{"formula": "NaO8VW2", "sg": "P2", "xc": "r2SCAN+U", "mass density [g cm⁻³]": 6.92, "energy above the lowest-energy combination of other phases [meV/atom]": 13}